compound; symmetry; system; theory; remark; transition level above valence band (+1/-1) [eV]; transition level below conduction band (+1/-1) [eV]
α-Si3N4; P31c; P-on-Si substitution, site 6c at 0.09 0.83 0.29; r2SCAN with HSE06 band edges; further charges may be stable; 4.33; 1.80
Ba2Ga6O11; Pnnm; interstitial H; DD-RSH-CAM; -; 4.95; 1.33